Simulation summary

| compound | symmetry | functional | elastic constant (C44) [GPa] | elastic constant (C55) [GPa] | elastic constant (C66) [GPa] |
|---|---|---|---|---|---|
| Ta5Ru6Ge | Immm, orthorhombic | r2SCAN | 79.3 | 114 | 107 |